{"compound": "alpha-Al₂O₃", "space_group": "R3̄c", "system": "nearest-neighbor C_Al–Ca_Al pair", "method": "HSE06 hybrid DFT", "remark": "C_Al–Ca_Al(-6) can rearrange into a lower defect; C_Al–Ca_Al(-6) has rearranged away from the named sites; the host may rearrange around C_Al–Ca_Al(-6); C_Al–Ca_Al(-6) may not be converged; the host may rearrange around C_Al(-3)", "binding energy Eb (isolated defects minus complex) for (C_Al-Ca_Al)⁶⁻ formed from C_Al³⁻ + Ca_Al¹⁻ + 2 e⁻ [eV]": 0.73}
{"compound": "Y₃Co₂Te₂", "space_group": "P3̄m1", "method": "r2SCAN+rVV10", "remark": "the magnetic order is undecided", "largest site-resolved magnetic moment [Bohr magnetons]": 1.71, "saturation magnetization [T]": 0.18, "magnitude of the spin polarization at the Fermi level [%]": 40, "energetic preference for ferromagnetism over the lowest-lying alternative ordering [meV per magnetic atom]": 1}
{"compound": "Ir4ZnB3", "space_group": "Pmmm", "method": "r2SCAN meta-GGA", "partial DOS of Ir 5d states at EF per eV and Ir atom": 0.38, "partial DOS of Zn 3d states at EF per eV and Zn atom": 0.011, "partial DOS of B 2p states at EF per eV and B atom": 0.11}
{"compound": "BaSr₂Zn₆", "space_group": "P6/mmm", "method": "r2SCAN meta-GGA", "CIELAB lightness L*": 85, "CIELAB a* (+ red, − green)": -2, "color parameter b*": 7, "CIELAB chroma C*": 7}
{"compound": "argutite (GeO₂)", "system": "bands: hse06, direction: fastest, kelvin: 300, field: 100, length: 50", "method": "ensemble Monte Carlo (on r2SCAN's valleys corrected by HSE06)", "peak drift velocity vp of electrons [10⁷ cm/s]": 2.83, "field E at which electron vd reaches 90% of v_max [kV/cm]": 350, "threshold field Eth for peak electron velocity [kV/cm]": 510, "electron velocity roll-off from the peak field Ep to 2E_p [%]": 30, "electron vd (100 kV/cm) [10⁷ cm/s]": 1.62, "average electron energy at 100 kV/cm [eV]": 0.064}
{"compound": "amorphous In66Ga23Sn11 oxide", "method": "r2SCAN with HSE06's shift", "remark": "a learned potential made the glass", "refractive index n at λ = 633 nm": 2.088}
{"compound": "Cs2Ce(PO4)2", "space_group": "P-3m1", "method": "r2SCAN meta-GGA", "effective hole mass parallel to the ab plane [m_e]": 4.4}
{"compound": "K₄CuPu₃O₁₂", "space_group": "I4/mmm", "method": "r2SCAN+U", "dNN(Pu–O) [Å]": 1.86, "dNN(Cu–O) [Å]": 2.12, "dNN(K–O) [Å]": 2.92}
{"compound": "Mg₂Sn (110)/CuInSe₂ (110) stack", "method": "r2SCAN+rVV10 with HSE06 band edges", "valence-band edge of the film above that of the substrate [eV]": 0.773, "conduction-band edge of the film above that of the substrate [eV]": 0.0726}
{"compound": "Sc4Co3Ru", "space_group": "P4/mmm", "method": "r2SCAN meta-GGA", "formation energy per atom [eV atom⁻¹]": -0.37}
{"compound": "Nb₂MoCo₆Al₃", "space_group": "P4/mmm", "method": "mBEEF", "remark": "doubtful: it includes the strain energy of another functional's geometry", "formation energy per atom [eV atom⁻¹]": -0.35}
{"compound": "BaAg₆Se₄", "space_group": "I4/mmm", "method": "r2SCAN meta-GGA", "CIELAB lightness L*": 63, "CIELAB a* (+ red, − green)": -1, "color parameter b*": 3, "CIELAB chroma C*": 3}
{"compound": "TlYbInTe₃", "space_group": "Cmcm", "method": "r2SCAN+rVV10", "occupied Te 5p band center relative to the Fermi level [eV]": -3.17}
{"compound": "C₁₀H₁₀FeN₁₂O₂", "space_group": "P2₁/c", "method": "r2SCAN+rVV10", "principal component of the electric field gradient at the iron site [×10²¹ V/m²]": 6.90, "(Vxx − Vyy)/Vzz at the Fe site": 0.56, "principal component of the electric field gradient at the oxygen site [×10²¹ V/m²]": -12.6, "(Vxx − Vyy)/Vzz at the O site": 0.59, "absolute value of eQV_zz/h at the oxygen nucleus [MHz]": 7.83, "max. NQR freq. (O) [MHz]": 2.22}
{"compound": "TiMoN₂", "space_group": "P6̄m2", "system": "V_N⁰ defect", "method": "r2SCAN meta-GGA", "net moment change per monovacancy (ΔM_vac) [Bohr magnetons]": -2.19}
{"compound": "rock-salt CsF", "space_group": "Fm-3m", "system": "(110) surface, ending in CsF over CsF", "method": "r2SCAN meta-GGA", "surface energy [J/m²]": 0.30}
{"compound": "Pt3SnBi2", "space_group": "P63/mmc", "method": "r2SCAN+rVV10", "net magnetic moment μ [Bohr magnetons per atom]": 0.00}
{"compound": "NbRu₂Al₃", "space_group": "P4/mmm", "method": "r2SCAN meta-GGA", "formation energy per atom [eV atom⁻¹]": -0.62}
{"compound": "Cd₂SnSiAs₄", "space_group": "I4̄", "method": "Boltzmann equation in r2SCAN+rVV10", "proportion of κL due to wave-like phonon tunnelling at room temperature (Boltzmann equation, r2SCAN) [%]": 1.24, "ratio of largest to smallest principal lattice thermal conductivity at room temperature from the phonon Boltzmann equation at the r²SCAN level": 1.09, "lowest principal lattice thermal conductivity at room temperature from the phonon Boltzmann equation with r2SCAN force constants [W/(m K)]": 5.64, "mean ratio of phonon line width to phonon frequency at room temperature (DFT-BTE, r2SCAN) [%]": 1.27, "κl,avg (300 K, phonon BTE, r2SCAN) [W/(m K)]": 5.96, "mean phonon thermal conductivity κph at room temperature and 20 nm grain size calculated using r2SCAN with van der Waals corrections [W/(m K)]": 1.39}
{"compound": "LaPd₄Al₆", "space_group": "P6̄m2", "method": "r2SCAN meta-GGA", "optical dielectric constant (real part, 633 nm)": -7.3, "imaginary part of the dielectric constant at a wavelength of 633 nm": 16}
{"compound": "Ag₂Cu₇", "space_group": "R3̄", "method": "EAM (force field)", "shear modulus (VRH average) [GPa]": 43.81, "Young's modulus E in the Hill approximation [GPa]": 119.3, "single-crystal elastic constant C11 [GPa]": 221.8, "single-crystal elastic constant C12 [GPa]": 118.9, "single-crystal elastic constant C13 [GPa]": 96.47, "single-crystal elastic constant C33 [GPa]": 227.0}
{"compound": "SrAu3Bi3", "space_group": "P63/m", "method": "r2SCAN+rVV10", "average volume per atom [Å^3/atom]": 26.8}
{"compound": "rock-salt TbN", "method": "r2SCAN+rVV10", "single-crystal elastic constant C33 [GPa]": 366, "single-crystal elastic constant C44 [GPa]": 125, "single-crystal elastic constant C66 [GPa]": 125}
{"compound": "GdBi₂O₄Br", "space_group": "P4/mmm", "method": "r2SCAN and HSE06", "electronic dielectric constant": 5.19, "ionic dielectric constant": 20.1, "refractive index (RI)": 2.28, "birefringence Δn": 0.164, "below-bandgap Fresnel reflectance": 0.152, "high-frequency polarizability α∞ [Å³ per formula unit]": 19.7}
{"compound": "enargite-type Cu₃PSe₄", "method": "r2SCAN + SOC", "remark": "The undoped crystal's own electrons and holes change the coefficient by 10 μV/K or more up to 10¹⁹ per cm³ at 600 K and up to 10²⁰ at 900 K, and the second set's often at heavier doping and lower temperature too. Those values, of which some even have their sign reversed, hang on the gap, and on giving electrons and holes the same relaxation time. r2SCAN usually makes a gap too narrow. HSE06 gives these bands a gap of 1.02 eV", "number density of carriers of each sign without doping at room temperature [per cm³]": 8.4e+15, "number density of carriers of each sign without doping at 600 K [per cm³]": 1.2e+18, "number density of carriers of each sign without doping at 900 K [per cm³]": 1.1e+19}
{"compound": "LaCu₂GaSi", "space_group": "I4mm", "method": "r2SCAN meta-GGA", "DOS at EF [per eV per atom]": 0.37}
{"compound": "K2CuGa3Se6", "space_group": "C2/c", "method": "r2SCAN+rVV10", "dNN(Ga–Se) [Å]": 2.40, "dNN(Cu–Se) [Å]": 2.41, "dNN(K–Se) [Å]": 3.29}
{"compound": "MgInF₅", "space_group": "C2/c", "method": "r2SCAN meta-GGA", "temperature coefficient of the conduction band edge at room temperature (fixed lattice) [meV/K]": -0.68, "fixed-lattice zero-point renormalisation of the conduction band edge [meV]": -268, "electron–phonon renormalisation of the conduction band minimum at room temperature with fixed lattice parameters [meV]": -393}
{"compound": "C₄H₂₀Cl₆Ir₂O₆", "space_group": "P1̄", "system": "(001) biaxial strain, ε = -1.6%", "method": "rVV10", "E_strained − E_unstrained [meV/atom]": 0.584, "avg. in-plane stress (+ = tension) [GPa]": -0.535}
{"compound": "CuAu-ordered InGaP₂", "space_group": "P4̄m2", "method": "r2SCAN meta-GGA", "average volume per atom [Å^3/atom]": 22.9}
{"compound": "La₂Pt₃ZnSb₄", "space_group": "P4̄m2", "method": "SOGGA", "formation energy per atom [eV atom⁻¹]": -0.80}
{"compound": "Rb₂CeNpO₆", "space_group": "Fm3̄m", "method": "r2SCAN meta-GGA", "E_hull [meV/atom]": 45, "atomization energy per atom [eV atom⁻¹]": 5.65, "volumetric mass density [g/cm³]": 6.57, "spin-orbit-corrected formation energy per atom [eV atom⁻¹]": -2.996}